Simulation summary

| compound | space group | theory | result |
|---|---|---|---|
| Mg2ZrPd8 | C2/m | r²SCAN | zirconium 4d density of states at the Fermi energy per eV per zirconium atom 0.90; palladium 4d density of states at the Fermi energy per eV per palladium atom 0.31 |
| Y-Fe-Al compound YFe<sub>9</sub>Al<sub>2</sub> | P4/mbm | r²SCAN | yttrium 4d density of states at the Fermi energy per eV per yttrium atom 0.55; iron 3d density of states at the Fermi energy per eV per iron atom 0.64; aluminum 3p density of states at the Fermi energy per eV per aluminum atom 0.25 |
| Y8P3NTe4 | R-3m | r²SCAN | yttrium 4d density of states at the Fermi energy per eV per yttrium atom 0.61; phosphorus 3p density of states at the Fermi energy per eV per phosphorus atom 0.064; nitrogen 2p density of states at the Fermi energy per eV per nitrogen atom 0.053; tellurium 5s density of states at the Fermi energy per eV per tellurium atom 0.005; tellurium 5p density of states at the Fermi energy per eV per tellurium atom 0.083 |
| La-Co-Au compound La<sub>3</sub>Co<sub>3</sub>Au | P2<sub>1</sub>/m | r²SCAN | lanthanum 5d density of states at the Fermi energy per eV per lanthanum atom 0.90; lanthanum 4f density of states at the Fermi energy per eV per lanthanum atom 0.091; cobalt 3d density of states at the Fermi energy per eV per cobalt atom 0.64; gold 5d density of states at the Fermi energy per eV per gold atom 0.047 |
| La<sub>2</sub>ScZrAs<sub>4</sub> (lanthanum scandium zirconium arsenide) | P2/m | r²SCAN | lanthanum 5d density of states at the Fermi energy per eV per lanthanum atom 0.30; lanthanum 4f density of states at the Fermi energy per eV per lanthanum atom 0.067; scandium 3d density of states at the Fermi energy per eV per scandium atom 0.26; zirconium 4d density of states at the Fermi energy per eV per zirconium atom 0.61; arsenic 4s density of states at the Fermi energy per eV per arsenic atom 0.002; arsenic 4p density of states at the Fermi energy per eV per arsenic atom 0.078 |
| Y<sub>4</sub>NiSe<sub>3</sub> (yttrium nickel selenide) | Cmmm | r²SCAN | yttrium 4d density of states at the Fermi energy per eV per yttrium atom 0.73; nickel 3d density of states at the Fermi energy per eV per nickel atom 0.37; selenium 4p density of states at the Fermi energy per eV per selenium atom 0.061 |
| Sc6PdGa5 | Cmmm | r²SCAN | scandium 3d density of states at the Fermi energy per eV per scandium atom 0.78; palladium 4d density of states at the Fermi energy per eV per palladium atom 0.63; gallium 4s density of states at the Fermi energy per eV per gallium atom 0.032; gallium 4p density of states at the Fermi energy per eV per gallium atom 0.25 |
| CrRhAsO<sub>6</sub> | P-31c | r²SCAN+U | chromium 3d density of states at the Fermi energy per eV per chromium atom 0.67; rhodium 4d density of states at the Fermi energy per eV per rhodium atom 0.99; arsenic 4s density of states at the Fermi energy per eV per arsenic atom 0.010; arsenic 4p density of states at the Fermi energy per eV per arsenic atom 0.020; oxygen 2p density of states at the Fermi energy per eV per oxygen atom 0.29 |